DFT results

With DFT-r2SCAN, we obtain for Sr6ZrTi3Tc2O18 in C2/m (bands: r2scan) a frontier d-band width W of 1.09 eV, a maximum hopping amplitude t_max of the frontier d bands of 0.190 eV and a spread in frontier d-orbital energies εd of 0.06 eV. Calculations on Ba2CaWN4 in No. 61 with DFT-HSE06 yield a computed VBM–CBM gap of 3.5 eV. With DFT-r2SCAN, we obtain for the (11-20) surface of Gd3CdAlS7 in No. 173 (Gd-terminated, with GdS3, S, Gd and S beneath) a sphere-integrated magnetisation of the outermost gadolinium atoms of 6.93 Bohr magnetons. Calculations on Cu3Al in No. 139 with DFT-r2SCAN yield a computed VBM–CBM gap of 0.0 eV.